Computed values

DFT-PBEsol run on Y2NiP (Amm2) finished: unit cell volume (Z = 2) = 156.8 Å³, volume per atom = 19.60 Å³
DFT-PBE run on YSc2AlN4 (P2) finished: unit cell volume = 190.7 Å³, number of atoms in the cell = 16
r2SCAN+rVV10 run on Cu2AuTaTe4 (Pma2) finished: unit cell volume = 431.5 Å³, number of formula units Z = 2, volume per atom = 26.97 Å³
r2SCAN+rVV10 run on BiAuO(SO4) (P2_1/c) finished: unit cell volume (Z = 4) = 471.4 Å³
DFT-PBEsol run on ordered Cs0.5Li0.5CuBr2 (I222) finished: unit cell volume = 494.2 Å³, number of atoms in the cell = 16
r2SCAN+D4 run on BiBr3 (Immm) finished: unit cell volume (Z = 2) = 280.2 Å³
DFT-r2SCAN run on PtAs (P6_3/mmc) finished: unit cell volume = 71.16 Å³, number of atoms in the cell = 4
DFT-r2SCAN run on YNi4ZnGa2 (R-3m) finished: unit cell volume (hexagonal axes) = 340.1 Å³, number of formula units Z = 3
DFT-r2SCAN run on Zr4CoPd (P4/mcc) finished: unit cell volume = 230.6 Å³, number of atoms in the cell = 12
DFT-PBEsol run on NaLaHfTiO6 (F-43m) finished: unit cell volume = 501.8 Å³, number of atoms in the cell = 40
DFT-PBEsol run on B3 MgO finished: unit cell volume = 95.55 Å³, number of formula units Z = 4
DFT-r2SCAN run on NiCu5Ge2 (P4/mmm) finished: unit cell volume = 96.80 Å³, number of atoms in the cell = 8, volume per atom = 12.10 Å³
DFT-r2SCAN run on ordered Hf0.5Zr0.5MoSi (I4mm) finished: unit cell volume = 203.5 Å³, number of atoms in the cell = 12, volume per atom = 16.96 Å³
r2SCAN+rVV10 run on PdGaS3 (C2/m) finished: unit cell volume = 440.4 Å³, number of atoms in the cell = 20, volume per atom = 22.02 Å³
DFT (LDA) run on Sn2SSe (Pmn2_1) finished: unit cell volume = 195.1 Å³, number of formula units Z = 2
DFT-r2SCAN run on Ag2CuGaF6 (C2/m) finished: unit cell volume (20 atoms) = 270.5 Å³, volume per atom = 13.53 Å³
MEAM (force field) run on fcc Co finished: unit cell volume (4 atoms) = 44.23 Å³
DFT-HSE06 run on RePt3O6 (Cmmm) finished: unit cell volume = 223.5 Å³, number of formula units Z = 2, volume per atom = 11.18 Å³
DFT-r2SCAN run on TaIrAgAl (F-43m) finished: unit cell volume (Z = 4) = 253.8 Å³
PBE+D3(BJ) run on MoReSe4 (P-6m2) finished: unit cell volume (Z = 1) = 115.9 Å³
r2SCAN+rVV10 run on CsNb16Si4Te8Se8 (P4/m) finished: unit cell volume (37 atoms) = 946.5 Å³
PBE+D3(BJ) run on ordered WSe1.75S0.25 (Cm) finished: unit cell volume = 469.6 Å³, number of atoms in the cell = 24, volume per atom = 19.57 Å³
PET-MAD-S 1.6 (machine-learned potential) run on In2Ga3Sb5 (I-4m2) finished: unit cell volume = 625.9 Å³, number of formula units Z = 2
DFT-r2SCAN run on LaRh2P2 (P4/nmm) finished: unit cell volume = 169.6 Å³, number of atoms in the cell = 10, volume per atom = 16.96 Å³
PET-OMat-S (machine-learned potential) run on La2PdCu (Amm2) finished: unit cell volume (8 atoms) = 205.3 Å³
DFT-PBEsol run on TiSi (Cmmm) finished: unit cell volume (4 atoms) = 56.67 Å³
rev-vdW-DF2 run on B2NP (P-6m2) finished: unit cell volume = 49.07 Å³, number of atoms in the cell = 4
MACE-MPA-0 (machine-learned potential) run on LaInO (P4/nmm) finished: unit cell volume = 142.9 Å³, number of atoms in the cell = 6, volume per atom = 23.82 Å³
vdW-DF3-opt1 run on SrBa2PbTeSe3 (Pm) finished: unit cell volume = 271.3 Å³, number of formula units Z = 1
TM run on BaMgAsF (P4/nmm) finished: unit cell volume = 180.4 Å³, number of atoms in the cell = 8
WC run on In3GaN4 (P3m1) finished: unit cell volume = 116.2 Å³, number of formula units Z = 1, volume per atom = 14.53 Å³
DFT-r2SCAN run on Cs2K2Zn4Sb3P (Cm) finished: unit cell volume = 767.6 Å³, number of atoms in the cell = 24, volume per atom = 31.98 Å³